DFT results

- Zn3Ti2O7 in Cmc21: r2SCAN meta-GGA avg. Bader charge (Zn) 1.36 e, avg. Bader charge (Ti) 2.35 e, avg. Bader charge (O) -1.25 e
- SrRhGa4Ge2 in P4/mmm: r2SCAN meta-GGA avg. Bader charge (Sr) 1.38 e, avg. Bader charge (Rh) -1.06 e, avg. Bader charge (Ga) 0.33 e, avg. Bader charge (Ge) -0.81 e